Q: What does DFT-r2SCAN give for ScNbNi₃Pt₃ [No. 194]?
A: The ρ_calc is 13.23 g/cc, the cohesive energy per atom is 5.84 eV/atom and the total density of states (TDOS) at EF is 0.28 per eV per atom.

Q: What does DFT-r2SCAN give for Ni3In4Ga3 [Im-3m]?
A: The ρ_calc is 7.98 g/cc, the cohesive energy per atom is 3.37 eV/atom and the total density of states (TDOS) at EF is 0.19 per eV per atom.

Task: estimate the DFT-r2SCAN result for LaCuO3 [R-3c].
Answer: ρ_calc 7.24 g/cc and cohesive energy per atom 5.54 eV/atom

Task: estimate the DFT-r2SCAN result for Cs₃Mg(PH₂)₂(PO₄) [No. 2].
Answer: ρ_calc 2.87 g/cc, energy above the convex hull of competing phases 12 meV/atom and cohesive energy per atom 3.77 eV/atom

Q: What does DFT-PBEsol give for Na₅AgTe₃ [No. 44]?
A: The ρ_calc is 3.76 g/cc.

Q: What does DFT-r2SCAN give for LuAlCO [No. 164]?
A: The ρ_calc is 7.52 g/cc, the energy above the convex hull of competing phases is 5 meV/atom and the cohesive energy per atom is 6.47 eV/atom.

Q: What does r2SCAN+rVV10 give for La₃Sn [No. 223]?
A: The ρ_calc is 6.75 g/cc, the energy above the convex hull of competing phases is 99 meV/atom, the cohesive energy per atom is 4.52 eV/atom and the total density of states (TDOS) at EF is 0.82 per eV per atom.

Task: estimate the DFT-r2SCAN result for IrOsSbTe₃ [No. 4].
Answer: ρ_calc 11.00 g/cc, energy above the convex hull of competing phases 24 meV/atom and cohesive energy per atom 4.39 eV/atom